Computed values

r2SCAN+U shifted to the HSE06 gap predicts that Al₂BCa₂MnO₁₆Si₄ (No. 2) has a calculated absorption onset relative to the band gap of 0.01 eV, a direct-transition absorption onset at α = 10 × 10⁴ cm⁻¹ of 1.41 eV, a linear absorption coefficient (direct transitions, 589 nm) of 0.00 per μm and an ideal PCE at 0.5 μm absorber thickness (direct transitions only) of 15.6 %.
r2SCAN+rVV10 shifted to the HSE06 gap gives C₉H₁₈Cl₂N₆OS (No. 2) a calculated absorption onset relative to the band gap of 0.07 eV, a direct-transition absorption onset at α = 10 × 10⁴ cm⁻¹ of 3.45 eV, a linear absorption coefficient (direct transitions, 589 nm) of 0.00 per μm and an ideal PCE at 0.5 μm absorber thickness (direct transitions only) of 1.5 %.
r2SCAN+rVV10 shifted to the HSE06 gap predicts that Br₈In₂Sn₃ (No. 12) has a calculated absorption onset relative to the band gap of 0.12 eV, a direct-transition absorption onset at α = 10 × 10⁴ cm⁻¹ of 3.01 eV, a linear absorption coefficient (direct transitions, 589 nm) of 0.00 per μm and an ideal PCE at 0.5 μm absorber thickness (direct transitions only) of 15.8 %.
r2SCAN+rVV10 shifted to the HSE06 gap gives BiClSb (No. 12) a calculated absorption onset relative to the band gap of 0.28 eV, a direct-transition absorption onset at α = 10 × 10⁴ cm⁻¹ of 1.52 eV, a linear absorption coefficient (direct transitions, 589 nm) of 28 per μm and an ideal PCE at 0.5 μm absorber thickness (direct transitions only) of 20.9 %.
r2SCAN shifted to the HSE06 gap gives BeCN2 (I-4m2) a calculated absorption onset relative to the band gap of 0.98 eV, a direct-transition absorption onset at α = 10 × 10⁴ cm⁻¹ of 6.51 eV, a linear absorption coefficient (direct transitions, 589 nm) of 0.00 per μm and an ideal PCE at 0.5 μm absorber thickness (direct transitions only) of 0.0 %.
r2SCAN+rVV10 shifted to the HSE06 gap gives AgCdInS₃ (No. 8) a calculated absorption onset relative to the band gap of 0.10 eV, a direct-transition absorption onset at α = 10 × 10⁴ cm⁻¹ of 3.12 eV, a linear absorption coefficient (direct transitions, 589 nm) of 5.4 per μm and an ideal PCE at 0.5 μm absorber thickness (direct transitions only) of 28.6 %.
r2SCAN shifted to the HSE06 gap predicts that CaHfS3 (Pnma) has a calculated absorption onset relative to the band gap of 0.15 eV, a direct-transition absorption onset at α = 10 × 10⁴ cm⁻¹ of 2.73 eV, a linear absorption coefficient (direct transitions, 589 nm) of 0.00 per μm and an ideal PCE at 0.5 μm absorber thickness (direct transitions only) of 12.6 %.
r2SCAN shifted to the HSE06 gap gives Ge7Si9 (Pm) a calculated absorption onset relative to the band gap of 1.44 eV, a direct-transition absorption onset at α = 10 × 10⁴ cm⁻¹ of 2.66 eV, a linear absorption coefficient (direct transitions, 589 nm) of 0.26 per μm and an ideal PCE at 0.5 μm absorber thickness (direct transitions only) of 7.3 %.